compound; symmetry; method; formation energy per atom including spin-orbit coupling [eV/atom]; N(EF) including spin-orbit coupling [per eV per atom]
BaCm(PO4)2; C2/c, No. 15; DFT-r2SCAN; -2.899; 0.44